Simulation summary

When GaSiCN (P3m1) is calculated with PET-OMAD-S (machine-learned potential), the ΔH_f is -0.48 eV per atom.